DFT results

| crystal | space group | case | functional | result |
|---|---|---|---|---|
| Bi2SiO5 | Cmc21 | -0.5% biaxial strain in the (100) plane | r2SCAN meta-GGA | lowest zone-centre optic mode frequency (negative when imaginary) 54.88 cm⁻¹; mean electronic dielectric constant ε∞ 4.563; direction-averaged n(0) 2.136 |
| ScTiP₂ | R3̄m, #166 | at 5 GPa | MACE-MPA-0 (machine-learned potential) | lowest zone-centre optic mode frequency (negative when imaginary) 186.4 cm⁻¹ |
| Zn₂SnSiAs₃P | P1, #1 | - | DFT (PBEsol) | lowest zone-centre optic mode frequency (negative when imaginary) 69.24 cm⁻¹ |
| Cs2MoOF5 | I4mm | - | PET-OMat-S (machine-learned potential) | lowest zone-centre optic mode frequency (negative when imaginary) 22.58 cm⁻¹ |
| CS₁₄ | R3̄m, #166 | at 1.5 GPa | vdW-DF-cx | lowest zone-centre optic mode frequency (negative when imaginary) 47.58 cm⁻¹ |
| ZnCuSb₂ | Amm2, #38 | - | PET-OMat-S (machine-learned potential) | lowest zone-centre optic mode frequency (negative when imaginary) 69.89 cm⁻¹ |
| Sb2S2Se | R-3m | at 3 GPa | r2SCAN+D3(BJ) | lowest zone-centre optic mode frequency (negative when imaginary) 61.48 cm⁻¹ |
| AgAlS₂ | P3m1, #156 | biaxial ε∥ = +1%, (101̄0) plane | DFT-LDA | lowest zone-centre optic mode frequency (negative when imaginary) 48.14 cm⁻¹ |
| MgGa₂HfO₆ | R3, #146 | - | r2SCAN meta-GGA | lowest zone-centre optic mode frequency (negative when imaginary) 144.2 cm⁻¹ |
| Ta₂WN₃ | P6̄2c, #190 | - | HSE06 hybrid DFT | lowest zone-centre optic mode frequency (negative when imaginary) 114.8 cm⁻¹ |
| KNbTe₂ | P6₃/mmc, #194 | - | PET-OMat-S+D3(BJ) (machine-learned potential) | lowest zone-centre optic mode frequency (negative when imaginary) 31.71 cm⁻¹; Tr(κL)/3 at 300 K 5.744 W/m-K; lattice thermal conductivity κ⊥ (normal to c) at 300 K 6.812 W/m-K; phonon thermal conductivity along the c-axis at 300 K 3.609 W/m-K; directionally averaged lattice thermal conductivity at 300 K without isotope scattering 5.880 W/m-K |
| CuHg₂GaS₄ | I4̄, #82 | - | DFT (PBEsol) | lowest zone-centre optic mode frequency (negative when imaginary) 36.96 cm⁻¹ |
| Cu₂ZnSiS₂Se₂ | Fmm2, #42 | at 2 GPa | SevenNet-l3i5 (machine-learned potential) | lowest zone-centre optic mode frequency (negative when imaginary) 60.98 cm⁻¹ |
| Ga₂TeSe | P6̄m2, #187 | uniaxial [112̄0] strain of -1.2% | rVV10 | lowest zone-centre optic mode frequency (negative when imaginary) 19.28 cm⁻¹ |
| Hf₂TiN₂ | R3̄m, #166 | +2.25% shear deformation between [0001] and [11̄00] | r2SCAN meta-GGA | lowest zone-centre optic mode frequency (negative when imaginary) 79.67 cm⁻¹ |
| Mg₆RuIn₂ | P6̄2m, #189 | - | DFT (PBEsol) | lowest zone-centre optic mode frequency (negative when imaginary) 48.58 cm⁻¹ |
| Zn4SiGeO8 | F-43m | - | DFT (PBEsol) | lowest zone-centre optic mode frequency (negative when imaginary) 96.39 cm⁻¹; Tr(κL)/3 at 300 K 8.249 W/m-K; directionally averaged lattice thermal conductivity at 300 K without isotope scattering 8.399 W/m-K |
| Ge₃Si₂C | P3m1, #156 | - | GFN1-xTB (tight binding) | lowest zone-centre optic mode frequency (negative when imaginary) 55.94 cm⁻¹ |
| Ge₂S₃Se | Pm, #6 | - | r2SCAN+rVV10 | lowest zone-centre optic mode frequency (negative when imaginary) 101.6 cm⁻¹ |
| LaYCo₂Ge₂Si₄ | Amm2, #38 | - | r2SCAN meta-GGA | lowest zone-centre optic mode frequency (negative when imaginary) 97.60 cm⁻¹ |
| InGaS₂Se | Cmc2₁, #36 | under uniaxial strain of -2.25% in the [010] direction, other dimensions fixed | HSE06+D3(BJ) | lowest zone-centre optic mode frequency (negative when imaginary) 44.95 cm⁻¹ |
| B2NP | P-4m2 | +1.5% biaxial strain in the (110) plane | DFT (PBEsol) | lowest zone-centre optic mode frequency (negative when imaginary) 252.4 cm⁻¹ |
| Zr₂Ag₃ | P4/nmm, #129 | +2% biaxial strain parallel to (100), zero out-of-plane strain | DFT (PBEsol) | lowest zone-centre optic mode frequency (negative when imaginary) 52.63 cm⁻¹ |
| Cs₂K₂ZnAs₂ | R3̄m, #166 | with the lattice vectors of Cs₂K₂ZnSb₂ | SevenNet-0 (machine-learned potential) | lowest zone-centre optic mode frequency (negative when imaginary) 31.34 cm⁻¹ |
| CsK₄CuO₂S | P4/mmm, #123 | - | HSE06 hybrid DFT | lowest zone-centre optic mode frequency (negative when imaginary) 44.99 cm⁻¹ |
| CrFe₅Ni₆ | C2/m, #12 | - | MEAM (force field) | lowest zone-centre optic mode frequency (negative when imaginary) 49.34 cm⁻¹ |
| C3H5AuFN | P21/m | - | rVV10 | lowest zone-centre optic mode frequency (negative when imaginary) 30.67 cm⁻¹ |
| Cd₇Se₆Te | R3m, #160 | - | Stillinger-Weber (force field) | lowest zone-centre optic mode frequency (negative when imaginary) 27.89 cm⁻¹ |
| ZrS2 | R-3m | at 1 GPa | HSE06+D3(BJ) | lowest zone-centre optic mode frequency (negative when imaginary) 176.4 cm⁻¹ |
| FeCo₂Sb | I4/mmm, #139 | biaxial ε∥ = -1.5%, (001) plane | DFT (PBEsol) | lowest zone-centre optic mode frequency (negative when imaginary) 140.8 cm⁻¹ |
| Ge5SSeTe3 | Cm | -2% biaxial strain in the (001) plane | r2SCAN meta-GGA | lowest zone-centre optic mode frequency (negative when imaginary) 39.47 cm⁻¹ |
| NaAlPH | P6₃mc, #186 | at 2.5 GPa | DFT (PBEsol) | lowest zone-centre optic mode frequency (negative when imaginary) 92.46 cm⁻¹; mean electronic dielectric constant ε∞ 6.111; direction-averaged n(0) 2.472; birefringence Δn (ne − no) -0.382 |